HSE06 hybrid DFT predicts that Sm2Ga2Te (No. 166) has a volume of 25.4 Å³ per atom. DFT (PBEsol) gives Li2Mg2BiAs (P-4m2) an energy of formation of -0.56 eV per atom. r2SCAN meta-GGA predicts that an oxygen self-interstitial complexed with aluminum replacing yttrium in cubic yttrium(III) oxide has a transition level above valence band (+2/0) of 0.18 eV and a transition level above valence band (0/-2) of 1.59 eV. r2SCAN meta-GGA predicts that Ta5Mo4Ni (No. 123) has a log moment slope with log volume of 4.20 and a hydrostatic bulk modulus of 233 GPa. r2SCAN meta-GGA gives FrPtTl (No. 12) a volume of 34.6 Å³ per atom. r2SCAN meta-GGA gives Ca8CuN2 (No. 12) a states at the Fermi level of 0.49 per eV per atom. r2SCAN meta-GGA predicts that La3Ag4Zn4 (No. 71) has an electrons per atom (filled shells, Zn 3d) of 9.9 and a band centre from the Fermi level (filled shells, Zn 3d) of -7.45 eV. r²SCAN+D3(BJ)-ATM gives Ti6In2N (10-10) (No. 164) (10.2 Å slab) a surface energy of 1.94 J/m². GAM predicts that indium replacing silicon in V2Si2O7 (No. 12) (1 out of 6) has a calculated gap between filled and empty levels of 0.000 eV. r2SCAN meta-GGA predicts that WSi (P213) has an interband ε2 (0.5 eV) of 91, an interband ε2 (0.75 eV) of 53, an interband ε2 (1 eV) of 27, an interband ε2 (1.25 eV) of 23, an interband ε2 (1.5 eV) of 14 and an interband ε2 (2 eV) of 9.6. r2SCAN meta-GGA gives NiP2 (Pnnm) a mean Bader basin volume (Ni) of 10.4 Å³ and a mean Bader basin volume (P) of 15.4 Å³. r2SCAN meta-GGA gives AgMnIO6 (No. 149) a quadrupole coupling size (O) of 7.43 MHz and a highest NQR line (O) of 2.00 MHz. r²SCAN+rVV10 gives La2YMgTe5 (No. 36) a field gradient Vzz (Y) of -1.08 ×10²¹ V/m², a field gradient's asymmetry (Y) of 0.28, a field gradient Vzz (Mg) of 1.85 ×10²¹ V/m², a field gradient's asymmetry (Mg) of 0.32, a quadrupole coupling size (Mg) of 8.89 MHz and a highest NQR line (Mg) of 2.62 MHz. DFT (PBEsol) predicts that the (001) facet of LaCoO3 (lanthanum cobalt oxide) (No. 62) (8.1 Å slab) has a calculated band gap of 0.00 eV. As measured, bulk LaCoO3 (R-3c) has a band gap of 0.3 eV. r²SCAN+D3(BJ) gives Ti substituting for Sc in ScInN2 (Pmc21) (1 in 8) a substitution energy of 1.11 eV. HSE06 hybrid DFT gives Ba2RuZnO6 (No. 225) (remark: not the ground state) a lowest optical phonon at the zone centre (negative if imaginary) of -133.7 cm⁻¹.